With PBEsol+SOC, we obtain for AgNi (space group Cmmm) a magnetic moment of 0.35 μB per formula unit.

With r²SCAN+rVV10, we obtain for BaRuCl6 (space group C2/c) a total spin moment of 0.00 μB/formula unit.

With r2SCAN, we obtain for Ruddlesden-Popper Sr2HfO4 (space group I4/mmm) a magnetic moment of 0.00 μB/formula unit.

With r2SCAN, we obtain for Na2UTiO6 (space group P21/c) a net magnetic moment of 0.00 μB/formula unit.